First-principles data

CoTi2N in Cmcm, orthorhombic
functional: PBEsol+DMFT
electronic heat capacity coefficient γ: 8.572 mJ/(mol K²)